Computed values

| Compound | Symmetry | Theory | Unit cell volume (4 atoms) [Å³] |
|---|---|---|---|
| NbRuRhCu | P4mm | PET-OMat-S (machine-learned potential) | 58.36 |